LiYPt2 (No. 225) was studied in r²SCAN, where its volume equals 17.9 Å³ per atom.
NaSnP (No. 186) was studied in r²SCAN+rVV10, where its volume equals 25.1 Å³ per atom.
Within r²SCAN, Na5Fe4O8 (No. 1) is found to have a largest atomic moment of 3.55 μB, a magnetisation of 0.05 T and a lead of parallel spins over the best other order of -246.4 meV per magnetic atom.
Y2PCl2 (No. 166) was studied in r²SCAN+rVV10, from the optical spectrum, where its plasma energy of the free electrons equals 3.53 eV.